Calculated properties

Rb3KH4 (Pm-3m) / MS1 / cell volume V: 214.8 Å³ / number of formula units Z: 1 / volume per atom: 26.85 Å³
SrSi7P10 (P1) / r2SCAN / unit cell volume (Z = 1): 365.9 Å³ / volume per atom: 20.33 Å³
Ca5Ni (Pnma) / r2SCAN / cell volume V (24 atoms): 832.6 Å³ / volume per atom: 34.69 Å³
xenon dibromide (XeBr2) (I4/mmm) / LDA / volume of the unit cell (6 atoms): 233.1 Å³ / volume per atom: 38.85 Å³
Fe3CoNi2Ge2 (Fmmm) / PET-OMat-S (machine-learned potential) / unit cell volume (32 atoms): 378.0 Å³
MoW3Pt8 (C2/m) / PET-OMAD-S (machine-learned potential) / volume of the conventional unit cell: 358.4 Å³ / number of atoms in the cell: 24
Au4Ag3CdIn (Cm) / HSE06 / conventional cell volume (18 atoms): 328.2 Å³
YIrGa5 (P4/mmm) / MACE-MPA-0 (machine-learned potential) / conventional cell volume (Z = 1): 131.4 Å³ / volume per atom: 18.78 Å³
SrLa2In6 (P6/mmm) / r2SCAN / unit cell volume (Z = 1): 259.6 Å³
LiTaO3 (Pm-3m) / PW91 / cell volume (Z = 1): 61.53 Å³ / volume per atom: 12.31 Å³
K2ScTlCl6 (R3) / PET-MAD-S 1.6+D3(BJ) (machine-learned potential) / unit cell volume (hexagonal axes): 1816 Å³ / number of formula units Z: 6 / volume per atom: 30.27 Å³
Rb2SnBrCl3I2 (Fmm2) / PBEsol / volume of the conventional unit cell (36 atoms): 1239 Å³